Simulation summary

Crystal, Space group, Functional, Result
ZnSiO3, "R3c, no. 161", r²SCAN, "unit cell volume (hexagonal axes, 30 atoms) 251.8 Å³; volume per atom 8.392 Å³"
Sb2OTe2, "C2/m, no. 12", SevenNet-0+D3(BJ) (machine-learned potential), unit cell volume (Z = 4) 523.9 Å³
CoBC, P-6m2, PBEsol, unit cell volume 22.59 Å³; number of atoms in the cell 3
MgBeSbH, "P3m1, no. 156", LAK, unit cell volume (4 atoms) 64.21 Å³
CdHfN2, "P3m1, no. 156", r²SCAN, unit cell volume 54.56 Å³; number of atoms in the cell 4
W3VGeSi7, "Cm, no. 8", PET-OMat-S (machine-learned potential), unit cell volume (24 atoms) 329.1 Å³; volume per atom 13.71 Å³
CrMoC2, "R-3m, no. 166", PBE, unit cell volume (hexagonal axes) 115.3 Å³; number of atoms in the cell 12
PaN2, "P21/c, no. 14", r²SCAN, unit cell volume (Z = 4) 162.2 Å³; volume per atom 13.52 Å³
Ba2IrPtGa2, "P4mm, no. 99", r2SCAN+rVV10, unit cell volume 147.2 Å³; number of formula units Z 1
Ti3GeO8, P4/mmm, MACE-MPA-0 (machine-learned potential), unit cell volume 111.6 Å³; number of formula units Z 1
PAsO4, "Pnma, no. 62", LDA, unit cell volume (24 atoms) 276.5 Å³
TaNi2Ga, "P4/mmm, no. 123", vdW-DF-C09, unit cell volume (Z = 1) 51.55 Å³; volume per atom 12.89 Å³
Sc2HfZnN, P4/mmm, r²SCAN, unit cell volume (Z = 1) 83.36 Å³
FrScTe2, "P63/mmc, no. 194", r2SCAN+D3(BJ), unit cell volume 290.0 Å³; number of atoms in the cell 8; volume per atom 36.25 Å³
PtCuSn2, "P-3m1, no. 164", optB86b-vdW, unit cell volume 78.78 Å³; number of formula units Z 1
BaCaIrZn6, P3m1, r2SCAN+SOC, unit cell volume (Z = 1) 178.5 Å³